Simulation summary

| Compound | Symmetry | Functional | Result |
|---|---|---|---|
| HfVSi | Pnma | r2SCAN | energy above hull 22 meV/atom; cohesive energy 6.00 eV/atom; states at Fermi level 0.58 per eV per atom; unenhanced Sommerfeld coefficient 4.11 mJ/(mol K²); density 9.01 g/cm³; formation energy with spin-orbit coupling -0.763 eV/atom |
| tetragonal Al₁₆Co₃Hf₄ | P4/mmm, tetragonal | r2SCAN | energy above hull 64 meV/atom; cohesive energy 4.62 eV/atom; states at Fermi level 0.32 per eV per atom; unenhanced Sommerfeld coefficient 17.5 mJ/(mol K²); density 6.02 g/cm³; formation energy with spin-orbit coupling -0.393 eV/atom |
| Ag5Te4 | P-1 | r2SCAN | energy above hull 104 meV/atom; cohesive energy 2.58 eV/atom; states at Fermi level 0.30 per eV per atom; unenhanced Sommerfeld coefficient 6.39 mJ/(mol K²); density 7.88 g/cm³; formation energy with spin-orbit coupling 0.024 eV/atom |
| trigonal Au₂BaCaSb₂ | P3̄m1, trigonal | r2SCAN+rVV10 | energy above hull 0.0 meV/atom; cohesive energy 3.94 eV/atom; states at Fermi level 0.04 per eV per atom; unenhanced Sommerfeld coefficient 0.48 mJ/(mol K²); density 8.18 g/cm³; formation energy with spin-orbit coupling -0.995 eV/atom |
| trigonal In₂La₂NiPt₃ | P3m1, trigonal | r2SCAN | energy above hull 76 meV/atom; cohesive energy 5.15 eV/atom; states at Fermi level 0.49 per eV per atom; unenhanced Sommerfeld coefficient 9.28 mJ/(mol K²); density 10.98 g/cm³; formation energy with spin-orbit coupling -0.833 eV/atom |
| Sr2NiPdAs4 | Amm2 | r2SCAN | energy above hull 11 meV/atom; cohesive energy 3.82 eV/atom; states at Fermi level 0.30 per eV per atom; unenhanced Sommerfeld coefficient 5.68 mJ/(mol K²); density 6.30 g/cm³ |
| monoclinic La₂N₄Sr₃ | C2/m, monoclinic | r2SCAN | energy above hull 60 meV/atom; cohesive energy 4.60 eV/atom; states at Fermi level 0.09 per eV per atom; unenhanced Sommerfeld coefficient 1.98 mJ/(mol K²); density 5.09 g/cm³ |
| La2Ag3Al | Cm | r2SCAN | energy above hull 16 meV/atom; cohesive energy 3.70 eV/atom; states at Fermi level 0.64 per eV per atom; unenhanced Sommerfeld coefficient 9.00 mJ/(mol K²); density 7.18 g/cm³ |
| tetragonal Cs₂Cu₂F₇Tl | I4/mmm, tetragonal | r2SCAN | energy above hull 39 meV/atom; cohesive energy 3.69 eV/atom; states at Fermi level 0.14 per eV per atom; unenhanced Sommerfeld coefficient 4.0 mJ/(mol K²); density 6.05 g/cm³; formation energy with spin-orbit coupling -2.226 eV/atom |
| rhombohedral Au₃Ir₃La₈Rh | R3̄m, rhombohedral | r2SCAN | energy above hull 34 meV/atom; cohesive energy 5.38 eV/atom; states at Fermi level 0.46 per eV per atom; unenhanced Sommerfeld coefficient 16.4 mJ/(mol K²); density 8.90 g/cm³; formation energy with spin-orbit coupling -0.793 eV/atom |
| Rh2PdGe2 | P4/mbm | r2SCAN | energy above hull 79 meV/atom; cohesive energy 5.00 eV/atom; states at Fermi level 0.38 per eV per atom; unenhanced Sommerfeld coefficient 4.50 mJ/(mol K²); density 10.51 g/cm³ |
| cubic AgCr₄InTe₈ | F4̄3m, cubic | r2SCAN+rVV10 | energy above hull 0.0 meV/atom; cohesive energy 3.34 eV/atom; states at Fermi level 0.03 per eV per atom; unenhanced Sommerfeld coefficient 1.1 mJ/(mol K²); density 6.23 g/cm³; formation energy with spin-orbit coupling -0.418 eV/atom |
| SrCaZnAl | Amm2 | r2SCAN | energy above hull 57 meV/atom; cohesive energy 2.45 eV/atom; states at Fermi level 0.57 per eV per atom; unenhanced Sommerfeld coefficient 5.40 mJ/(mol K²); density 3.04 g/cm³ |
| orthorhombic AlCu₅Pd₂ | Pbam, orthorhombic | r2SCAN | energy above hull 35 meV/atom; cohesive energy 4.19 eV/atom; states at Fermi level 0.24 per eV per atom; unenhanced Sommerfeld coefficient 4.56 mJ/(mol K²); density 9.18 g/cm³ |
| La3Co3Bi | P21/m | r2SCAN | energy above hull 116 meV/atom; cohesive energy 4.34 eV/atom; states at Fermi level 0.64 per eV per atom; unenhanced Sommerfeld coefficient 10.57 mJ/(mol K²); density 7.45 g/cm³; formation energy with spin-orbit coupling -0.303 eV/atom |
| Sc3RuIn3Ge2 | P-62m | r2SCAN | energy above hull 66 meV/atom; cohesive energy 4.30 eV/atom; states at Fermi level 0.30 per eV per atom; unenhanced Sommerfeld coefficient 6.48 mJ/(mol K²); density 6.70 g/cm³ |
| tetragonal Ba₂S₄V | I4/mmm, tetragonal | r2SCAN | energy above hull 89 meV/atom; cohesive energy 4.76 eV/atom; states at Fermi level 0.36 per eV per atom; unenhanced Sommerfeld coefficient 6.02 mJ/(mol K²); density 4.37 g/cm³ |
| BaPt2Al5 | Immm | r2SCAN | energy above hull 0.0 meV/atom; cohesive energy 4.79 eV/atom; states at Fermi level 0.27 per eV per atom; unenhanced Sommerfeld coefficient 5.20 mJ/(mol K²); density 6.88 g/cm³; formation energy with spin-orbit coupling -0.860 eV/atom |
| VNi15Cu4 | P4/mmm | r2SCAN | energy above hull 40 meV/atom; cohesive energy 4.51 eV/atom; states at Fermi level 0.80 per eV per atom; unenhanced Sommerfeld coefficient 37.6 mJ/(mol K²); density 9.18 g/cm³ |
| monoclinic Ir₅PtRh₄ | C2/m, monoclinic | r2SCAN | energy above hull 18 meV/atom; cohesive energy 6.32 eV/atom; states at Fermi level 1.05 per eV per atom; unenhanced Sommerfeld coefficient 24.6 mJ/(mol K²); density 18.45 g/cm³; formation energy with spin-orbit coupling -0.029 eV/atom |
| monoclinic Au₂La₆NPt | P2₁/c, monoclinic | r2SCAN | energy above hull 54 meV/atom; cohesive energy 5.01 eV/atom; states at Fermi level 0.76 per eV per atom; unenhanced Sommerfeld coefficient 17.8 mJ/(mol K²); density 8.39 g/cm³; formation energy with spin-orbit coupling -0.921 eV/atom |
| orthorhombic Al₅Ni₆Ti | Immm, orthorhombic | r2SCAN | energy above hull 24 meV/atom; cohesive energy 4.85 eV/atom; states at Fermi level 0.48 per eV per atom; unenhanced Sommerfeld coefficient 13.6 mJ/(mol K²); density 6.16 g/cm³ |
| orthorhombic IrMo₂Pt | Pmm2, orthorhombic | r2SCAN | energy above hull 0.0 meV/atom; cohesive energy 6.37 eV/atom; states at Fermi level 0.51 per eV per atom; unenhanced Sommerfeld coefficient 4.76 mJ/(mol K²); density 16.14 g/cm³; formation energy with spin-orbit coupling -0.351 eV/atom |
| rhombohedral AlMnTa | R3̄m, rhombohedral | r2SCAN | energy above hull 66 meV/atom; cohesive energy 5.17 eV/atom; states at Fermi level 0.54 per eV per atom; unenhanced Sommerfeld coefficient 3.84 mJ/(mol K²); density 9.80 g/cm³; formation energy with spin-orbit coupling -0.250 eV/atom |